Simulation summary

crystal	space group	system	method	remark	result
amorphous Hf₀.₃₉Zr₀.₃₃Al₀.₂₈O₁.₈₆	-	-	r2SCAN with HSE06's shift	a learned potential made the glass	calculated Tauc gap 5.410 eV; refractive index at 633 nm 2.039
Ni₂CoTi₃(PO₄)₆	P1	-	r2SCAN+U	-	nearest neighbours (P–O) 1.48 Å; nearest neighbours (Ti–O) 1.86 Å; nearest neighbours (Co–O) 1.98 Å; nearest neighbours (Ni–O) 2.08 Å
Sc2RuSn	P4/mmm	-	r2SCAN	-	absorption of a small sphere in water (400 to 700 nm) 13 μm²/μm³; absorption of a small sphere in water (700 to 1350 nm) 3.9 μm²/μm³
BaLa2Se3	P-3m1	-	r2SCAN	-	lattice constant a 4.406 Å; lattice constant c 10.97 Å
HfSnO₄	Cmmm	Sn vacancy defect	HSE06	-	transition level above valence band (+4/+3) 0.38 eV; transition level below conduction band (+4/+3) 3.73 eV; transition level above valence band (+1/0) 1.34 eV; transition level below conduction band (+1/0) 2.78 eV; transition level above valence band (0/-4) 1.67 eV; transition level below conduction band (0/-4) 2.44 eV
scheelite CaWO₄	-	Cl substitutional on O	HSE06	further charges may be stable	transition level above valence band (+1/0) 3.70 eV; transition level below conduction band (+1/0) 1.98 eV
ZrNBr	R-3m	-	r2SCAN+rVV10	-	hole mass (in the ab plane) 1.5 m_e; hole mass (along c) 0.62 m_e
4H-SiC	P6₃mc	B substitutional on C next to a C interstitial	r2SCAN	B_C–C_i(+2) has rearranged away from the named sites; B_C–C_i(+1) has rearranged away from the named sites	transition level above valence band (+2/+1) 1.10 eV